{"formula": "pilsenite (Bi4Te3)", "xc": "r2SCAN+rVV10, quasi-harmonic to first order", "linear thermal expansivity α averaged from 300 K to 1000 K using the r2SCAN meta-GGA [ppm/°C]": 13.7, "(∂P/∂T)_V at 300 K (r2SCAN) [MPa/K]": 1.32, "r2SCAN Grüneisen parameter γ at 300 K": 1.13, "direction-averaged linear expansion coefficient αL(300 K) computed with the r2SCAN functional [ppm/°C]": 13.6}